Calculated properties

CrNi5Cu2 [I4/mmm] by r2SCAN (remark: metallic, and in good metals electrons carry most of the heat) -> ratio of bulk modulus to shear modulus 2.13, longitudinal elastic wave velocity (vl) 5.94 km/s, vt 3.19 km/s, average sound velocity 3.56 km/s, Debye temp. 478 K, minimal lattice thermal conductivity (k_min) 1.4 W/(m K)
Hg3O2Cl2 [P21/c, No. 14] by r2SCAN -> CBM effective mass 0.28 m₀
Na3Hg2F8 [C2/m, No. 12] by r2SCAN -> minimum Hg–F interatomic distance 2.14 Å, minimum Na–F interatomic distance 2.21 Å
beryllium sulphide [R3m, No. 160], point defect V_Be, crystallographic site 3a located at 0, 0, 0.68 by HSE06 (remark: further charges may be stable) -> ε(-/2-) − Ev 1.41 eV, Ec − ε(-/2-) 2.69 eV
amorphous silicon-nitrogen-oxygen (40 at.% Si, 40 at.% N and 20 at.% O), point defect Ag_i by HSE06 (remark: this method missed its lab check in oxides; a learned potential made the glass) -> standard deviation over sites of the vertical charge transition level above the VBM, charge 0 to +1 0.74 eV, standard deviation over sites of the vertical charge transition level above the VBM, charge 0 to -1 0.72 eV, standard deviation over sites of the vertical charge transition level above the VBM, charge -1 to 0 0.85 eV
cubic KY3F10, absolute temperature 300 K by r2SCAN -> frequency at 50% cumulative lattice thermal conductivity for 100 nm grains 58 cm-1, frequency at 90% cumulative lattice thermal conductivity for 100 nm grains 204 cm-1
RuCo2PtAl4 [R-3m] by r2SCAN -> D(E) averaged from about 0.2 eV below to about 0.2 eV above EF 0.435 states/eV per atom, Hill shear modulus 106.3 GPa, Young's modulus (Voigt–Reuss–Hill average) 272.1 GPa, C11 361.3 GPa, C12 136.8 GPa, C13 119.1 GPa
CaRh2Ga9 [P6/mmm, No. 191] by r2SCAN -> unscreened free-carrier plasma energy ħω_p 3.48 eV, lowest bare plasma energy over all polarisations 3.29 eV, ħω of the lowest plasmon 14.60 eV, absorptance averaged over the solar spectrum in the opaque limit 40 %, light transmittance τv of a 10 nm layer 11 %, width of the hyperbolic region 0.00 eV
LaIr3Zn2 [P6/mmm, No. 191] by WC -> D(E) averaged from about 0.2 eV below to about 0.2 eV above EF 0.831 states/eV per atom
FrNbCl6 [C2/c, No. 15] by r²SCAN+rVV10 -> hole effective mass at 19° from the c* axis 5.7 m₀, hole effective mass along the b axis 12 m₀, m* of holes at 19° from the a-axis 13 m₀
Na2Hf2ZrS6 [C2/m, No. 12] by r2SCAN -> unscreened free-carrier plasma energy ħω_p 3.44 eV, lowest bare plasma energy over all polarisations 0.94 eV, ħω of the lowest plasmon 1.60 eV, spectral width of the transmission window above the plasmon 1.00 eV, absorptance averaged over the solar spectrum in the opaque limit 65 %, light transmittance τv of a 10 nm layer 91 %
Na2AgSbI6 [R3] by r²SCAN+rVV10 -> Ag 4d orbital occupancy per atom 9.9, occupied Ag 4d band center relative to the valence band maximum -3.05 eV, Sb 5s orbital occupancy per atom 2.0, occupied Sb 5s band center relative to the valence band maximum -8.43 eV, Sb 5p orbital occupancy per atom 2.4, I 5p orbital occupancy per atom 5.4
La2MnIr3 [R-3m, No. 166], point defect Ru_Ir, on 1 of 12 sublattice sites by HSEsol -> D(E) averaged from about 0.4 eV below to about 0.4 eV above EF 0.494 states/eV per atom, spin polarization P close to the Fermi level 3.82 %, cell spin magnetic moment 15.45 μB, highest spin magnetic moment among all atomic sites 4.122 μB
K3AgMn2Br8 [P-3m1, No. 164] by r²SCAN+U+rVV10 -> magnetization M 0.00 μB/atom
MgMnC2O6 [R-3, No. 148], ε_biax = -1.5% in the (10-10) plane by r2SCAN -> lowest q = 0 optical phonon frequency ν_opt (minus sign if imaginary) 175.9 cm-1
Ca16Ge15O48N [P-1, No. 2] by r²SCANh (remark: the magnetic order is undecided) -> maximum atomic magnetic moment μ_max 0.30 μB, magnetisation μ0M 0.01 T
Nb0.8Y0.2O2.3/4H-SiC gate stack by r²SCAN with hybrid band edges (remark: a learned potential made the glass; this method failed a lab check: barrier for electrons) -> ΔEc (barrier for electrons) -0.24 eV
Fe2NiPb [F-43m] by PBEsol+SOC -> magnetization M 1.34 μB/atom
Yb2Pb [P63/mmc, No. 194] by r2SCAN (remark: metallic, and in good metals electrons carry most of the heat) -> ratio of bulk modulus to shear modulus 1.59, longitudinal elastic wave velocity (vl) 2.68 km/s, vt 1.57 km/s, average sound velocity 1.74 km/s, Debye temp. 168 K, minimal lattice thermal conductivity (k_min) 0.34 W/(m K)
Pt6CuGa2 [P42/mnm, No. 136] by r2SCAN -> principal EFG component Vzz at the Cu site 2.24 ×10²¹ V/m², EFG asymmetry parameter η at the Cu site 0.23, magnitude of the Cu quadrupole coupling constant 11.9 MHz, highest nuclear quadrupole resonance frequency of copper 6.01 MHz, principal EFG component Vzz at the Ga site 3.60 ×10²¹ V/m², EFG asymmetry parameter η at the Ga site 0.41
LiPuBr6 [C2/m] by r²SCAN+rVV10 -> n-type DOS effective mass 25 m₀, NC (300 K) 3e+21 cm⁻³, ΔE to next CB (same spin) 0.01 eV, effective hole mass 3.5 m₀, in-plane hole effective mass 2.9 m₀, mh* (DOS) 5.2 m₀
Nb5Cu4Si4 [I4/m, No. 87] by r2SCAN -> ΔEf -0.54 eV per atom
magnesium manganite [Cm, No. 8] by r²SCAN+U shifted to the HSE06 gap -> refractive index n (λ → ∞) 2.18, high-frequency dielectric constant ε∞ 4.74, 589 nm refractive index 2.34, long-wavelength Δn 0.143, birefringence at a wavelength of 589 nm 0.211, direct-transition absorption onset at α = 1 × 10⁴ cm⁻¹ 2.33 eV
pyrochlore iridate Y2Ir2O7, Al in dilute solid solution by r2SCAN (remark: it replaces Ir) -> enthalpy of dissolution per solute atom at saturation 0.51 eV, change in volume on solute incorporation -4.6 Å³ per solute atom
Ba2PtAs2 [C2/m, No. 12] by r²SCAN+rVV10 -> ħω_p 2.20 eV, rms electron group velocity at EF 3.74 ×10⁵ m/s, ρ·λ 44.1 ×10⁻¹⁶ Ω m², lowest plasma frequency ωp 0.82 eV, maximum Drude plasma frequency 3.45 eV, best-axis ρλ 21.1 ×10⁻¹⁶ Ω m²
K2NaFeO3 [Cmme], (101) surface, ending in KFe over 2 O by r²SCAN+U -> surface energy 0.67 J m-2
K2Mn3Po4 [Ibam, No. 72] by r²SCAN+rVV10 -> bulk modulus B 20 GPa
Sc3Mn2Ga6 [Pnma, No. 62] by r2SCAN -> ΔEf -0.53 eV per atom
cubic double perovskite BYNO by r2SCAN -> average volume of barium atoms by Bader partitioning 23.1 Å³, average volume of yttrium atoms by Bader partitioning 11.8 Å³, average volume of niobium atoms by Bader partitioning 8.7 Å³, average volume of oxygen atoms by Bader partitioning 14.1 Å³
CrNiRuGa [F-43m] by r2SCAN -> wavelength of the dip in R(λ) 410 nm, reflectivity at the bottom of the spectral dip 48 %
hexagonal PtSn(10-10) covered by hexagonal PtSb(10-10) by r²SCAN+rVV10 -> interfacial work of separation 2.17 J m-2, shortest film–substrate distance 2.73 Å, work function of the film minus that of the substrate 0.08 eV
C17H15BrO [C2, No. 5] by r²SCAN+rVV10 -> n-type DOS effective mass 9.5 m₀, NC (300 K) 7.3e+20 cm⁻³, energy difference between the first and second conduction bands 0.04 eV, effective hole mass 9.0 m₀, mh* (DOS) 7.2 m₀, effective valence band density of states (300 K) 4.8e+20 cm⁻³